crystal & symmetry & case & theory & result \\
\hline
cubic ordered AuCd$_{0.5}$Zn$_{0.5}$ & Fm$\bar{3}$m & - & r2SCAN+rVV10 & enthalpy of formation -0.17 eV atom⁻¹ \\
monoclinic MoAl$_3$ intermetallic & C2/m & (3 1 2) surface, top layer MoAl$_3$, then MoAl$_3$ & r²SCAN & isotropic part of the surface stress tensor (positive for tension) 1.9 N/m \\